crystal, symmetry, system, theory, remark, result, observed
Zr2Ni7 (0 1 0), "C2/m, No. 12", "outermost layer Zr2Ni, subsurface 2 Ni", DFT-r2SCAN, -, electron work function 3.87 eV, -
K2Y2TiS6, "C2/m, No. 12", -, r2SCAN+rVV10 shifted to the HSE06 gap, -, "calculated optical absorption onset relative to Eg 0.30 eV; direct absorption onset at α = 10 μm⁻¹ 2.64 eV; direct contribution to the absorption coefficient at 589 nm 0.00 per μm; ideal solar cell efficiency η (thickness L = 0.5 μm, direct absorption) 10.9 %", -
Pd5InBi2, "I4/mmm, No. 139", -, DFT-r2SCAN, -, Bi 6s electron count per atom (filled states) 1.8; EF-referenced center of mass of the occupied Bi 6s partial DOS -10.76 eV; Bi 6p electron count per atom (filled states) 3.0; EF-referenced center of mass of the occupied Bi 6p partial DOS -3.70 eV, -
bismuth scandate (BiScO3), "R3c, No. 161", oxygen-site fluorine, r2SCAN with HSE06 band edges, -, donor level (+/0) above Ev 3.44 eV; donor level (+/0) below Ec 0.85 eV; acceptor level (0/−) above Ev 3.59 eV; acceptor level (0/−) below Ec 0.70 eV, -
strontium aluminum tantalate (Sr2AlTaO6), "R-3, No. 148", -, DFT-r2SCAN, -, wavenumber of the lowest-lying optical phonon at the Brillouin zone centre (negative if imaginary) 44.74 cm^-1; mean electronic dielectric constant ε∞ 4.016; directionally averaged long-wavelength refractive index 2.004; ne − no 0.000, -
TlCu(SO4)(OH), "P2_1/m, No. 11", -, r2SCAN+rVV10, without LO-TO splitting, maximum zone-center phonon frequency (no LO-TO splitting) 3660 cm^-1, -
Cd2GeBr6, P-31m, -, r2SCAN+rVV10 shifted to the HSE06 gap, -, long-wavelength index of refraction 2.15; high-frequency relative permittivity 4.63; refractive index n (λ = 589 nm) 2.24; zero-frequency electronic birefringence Δn(0) 0.054; birefringence at 589 nm 0.063; Abbe number 17, -
FeCuZn, "P4/nmm, No. 129", -, DFT-r2SCAN, -, ρ_calc 8.32 g/cm3; formation energy ΔEcp relative to the most competing phases 75 meV atom⁻¹; cohesive energy per atom 3.34 eV atom⁻¹; density of states at the Fermi level 0.44 per eV per atom, -
Mg2Pd4InSb, "R-3m, No. 166", -, DFT-r2SCAN, -, stiffness matrix element C11 187 GPa; stiffness matrix element C12 94.3 GPa; stiffness matrix element C13 79.2 GPa; stiffness matrix element C33 204 GPa; stiffness matrix element C44 28.5 GPa; stiffness matrix element C14 -22.6 GPa, -
lithium sodium carbonate (NaLiCO3), "P1, No. 1", -, DFT-r2SCAN, -, hole effective mass mh* at 18° from the b* axis 6.5 m_0; hole effective mass at 18 degrees from the crystallographic c direction 7.5 m_0, -
LiTlCe2Br8, "P2/m, No. 10", -, r2SCAN+U, -, electron effective mass m* 44.00 m_0, -
Ag2ZnGeS2Se2, Fmm2, -, DFT-PBEsol, -, volume per atom 22.5 Å^3/atom, -
C9H14N2O2S, "P-1, No. 2", -, r2SCAN+rVV10, -, electric field gradient Vzz at S 20.9 ×10²¹ V/m²; EFG asymmetry (S) 0.60; abs(CQ) for S 35.1 MHz; highest S NQR frequency 18.6 MHz, -
Hf2CoAs, P21/m, (012) surface, DFT-r2SCAN, -, E_surf 1.59 J m⁻², -
Ti2TaMo3, "Cmmm, No. 65", +1% uniaxial strain along [100], r2SCAN+SOC, -, D(E) averaged from about 0.2 eV below to about 0.2 eV above EF 1.439 states/eV per atom; E(ε) − E(0) 0.271 meV atom⁻¹; uniaxial tensile stress (negative in compression) 0.629 GPa, -
Mg5Ag5Zn2, "R-3m, No. 166", -, DFT-r2SCAN, -, ε2^inter(3 eV) 8.7; ε2^inter(5 eV) 2.1, -
"ZnV2O6 (10-1) deposited on hexagonal MoTe2 (0001), coincidence cell 2", -, -, r2SCAN+rVV10, -, ideal work of separation 0.377 J m⁻²; shortest film–substrate distance 3.17 Å; interface dipole Δ 0.558 eV, -
Sr2NBr (10-14)/AgAlS2 (101) interface, -, -, r2SCAN+rVV10 with HSE06 band edges, -, ΔEv (Sr2NBr relative to AgAlS2) 1.34 eV; ΔEc (Sr2NBr relative to AgAlS2) 1.03 eV, -
ZrRuRhZn, "Pmmm, No. 47", -, DFT-r2SCAN, -, optical absorption per unit volume of a small spherical particle in water between 400 and 700 nm 8.6 μm²/μm³; optical absorption per unit volume of a small spherical particle in water between 700 and 1350 nm 6.5 μm²/μm³, -
strontium zinc oxide (SrZnO2), "Pnma, No. 62", -, DFT-r2SCAN, -, average linear TEC at T = 1000 K 13.0 ppm/K, -
vanadium nitride (VN), "Fm-3m, No. 225", -, DFT-PBEsol, -, net spin moment 0.00 μB per atom, -
ordered Si0.75Sn0.25, "C2/m, No. 12", -, DFT-HSE06, -, wavenumber of the lowest-lying optical phonon at the Brillouin zone centre (negative if imaginary) 59.15 cm^-1, -
NaAl11O17, P63/mmc, -, HSEsol, -, calculated energy gap 6.54 eV, band gap 6.0 eV (β-alumina)
CaCoH3, "Pm-3m, No. 221", "double counting: fixed, kelvin: 600", "PBEsol+DMFT at 600 K with a fixed double counting, paramagnetic", -, DMFT gap in the paramagnetic phase 0.0 eV; correlation-induced mass enhancement calculated with DMFT 2.70; DMFT Sommerfeld coefficient Cel/T per formula unit 9.9 mJ/(mol K²); largest long-lived local moment along one axis in paramagnetic DMFT 0.70 μB; largest DMFT instantaneous on-site magnetic moment (z component) 1.40 μB, -